Computed values

Compound, Space group, Functional, Result
orthorhombic AgTlTe, Pnma, MACE-MPA-0 (machine-learned potential), cell volume 353.1 Å³; number of formula units Z 4
monoclinic sodium hexatitanate, C2/m, r2SCAN0, unit-cell volume 502.3 Å³; number of formula units Z 2
trigonal GaAlSeS, P3m1, PBEsol+D3(BJ), unit-cell volume 87.79 Å³; number of formula units Z 1
cubic MgIrCuSn, F-43m, r²SCAN, unit-cell volume (Z = 4) 253.1 Å³; volume per atom 15.82 Å³
tetragonal AgAl3As2Se2, P-4m2, r²SCAN, unit cell volume 190.3 Å³; number of atoms in the cell 8
trigonal Zr3Ta6PbSnC7, P3m1, r²SCAN, unit cell volume (18 atoms) 259.0 Å³
tetragonal lithium calcium silicate, I-42m, SevenNet-0 (machine-learned potential), unit cell volume 170.3 Å³; number of formula units Z 2
monoclinic Zr2Pt2Te2SSe5, Pm, rev-vdW-DF2, unit cell volume (12 atoms) 287.7 Å³; volume per atom 23.98 Å³
monoclinic AgCuGeTe3, Cm, PBE, conventional cell volume (12 atoms) 356.6 Å³
tetragonal MgHgSe2, I-42d, PET-OMAD-S (machine-learned potential), cell volume 438.3 Å³; number of formula units Z 4
trigonal PdTeSe, P3m1, r²SCAN, volume of the unit cell (3 atoms) 67.53 Å³
hexagonal LaTa3W3MoSe14, P-6, r2SCAN+rVV10, volume of the unit cell (Z = 1) 514.6 Å³; volume per atom 23.39 Å³
cubic cesium hexachlorogermanate, Fm-3m, PBEsol+D3(BJ), unit cell volume (Z = 4) 975.1 Å³; volume per atom 27.09 Å³
orthorhombic NbW, Imma, PBEsol, unit cell volume (Z = 4) 131.4 Å³
orthorhombic Ir2PdNi3Si3, Amm2, PBEsol, unit-cell volume (18 atoms) 219.2 Å³
Ti3Sn, Pm-3m, rSCAN, volume of the unit cell (4 atoms) 71.35 Å³; volume per atom 17.84 Å³
Cu3BiS4, I-42m, HSE06, cell volume (Z = 2) 326.0 Å³
CaLa4Si3O13, P63, r²SCAN, cell volume V (Z = 2) 576.2 Å³
MgIn2HfO6, R-3, PBEsol, unit cell volume (hexagonal axes) 370.7 Å³; number of formula units Z 3
monoclinic Cs2InSb, P21/m, PET-OMAD-S (machine-learned potential), cell volume V (8 atoms) 373.4 Å³
tetragonal Rb2KNbO8, I-42m, MACE-MPA-0 (machine-learned potential), unit cell volume (Z = 2) 415.9 Å³
orthorhombic Ga2TeSe, Fmmm, PBE, volume of the conventional unit cell 850.3 Å³; number of formula units Z 8
orthorhombic Y2Ga3Al2, Cmcm, r²SCAN, conventional cell volume 560.8 Å³; number of formula units Z 4
tetragonal cupric oxide, P4/nmm, rev-vdW-DF2, volume of the conventional unit cell (4 atoms) 47.24 Å³